Simulation summary

Formula; Symmetry; Theory; Remark; Result
MoSeS; P-3m1; r²SCAN+D4; -; conventional cell volume (6 atoms) 117.9 Å³
Sc2Cu2Al2InSn; Cmmm; MACE-MPA-0 (machine-learned potential); -; "cell volume (Z = 2) 288.2 Å³; volume per atom 18.01 Å³"
CGeSi; No. 44; r²SCAN; -; unit-cell volume (Z = 4) 170.8 Å³
Ba2MgHgP2F2; P-4m2; r²SCAN+rVV10; -; "unit-cell volume 174.5 Å³; number of formula units Z 1"
B4MoTi3; No. 6; r²SCAN; -; conventional cell volume (Z = 1) 83.28 Å³
AgAlCu4; No. 216; PET-OMAD-S (machine-learned potential); -; unit cell volume (24 atoms) 312.1 Å³
MoO12Te3; No. 123; GGA-PBEsol; -; "conventional cell volume 213.7 Å³; number of formula units Z 1"
CP2Ti6; No. 12; r²SCAN; -; "unit-cell volume 253.4 Å³; number of formula units Z 2"
D023 Al3Zr; -; r²SCAN+D3(BJ); -; "unit cell volume (Z = 4) 271.2 Å³; volume per atom 16.95 Å³"
Mn3Co3Sn2; P4mm; SevenNet-l3i5 (machine-learned potential); not the ground state; cell volume (8 atoms) 108.1 Å³
GaS9SbTb4; No. 41; revPBE; -; "volume of the conventional unit cell 2776 Å³; number of atoms in the cell 120"
Al5Nb; No. 164; GGA-PBE; -; "volume of the conventional unit cell 204.5 Å³; number of atoms in the cell 12"
ordered PbSe0.8Te0.2; No. 160; r²SCANh+SOC; -; conventional cell volume (hexagonal axes, 30 atoms) 1191 Å³
Mg3SeTe2; Imm2; LDA; -; unit cell volume (12 atoms) 356.4 Å³
Mg2CdZnO4; Pmm2; GGA-PBEsol; -; "unit cell volume 83.54 Å³; number of formula units Z 1; volume per atom 10.44 Å³"
Na3CdF6; R3; r²SCAN+SOC; -; "unit cell volume (hexagonal axes, Z = 3) 419.4 Å³; volume per atom 13.98 Å³"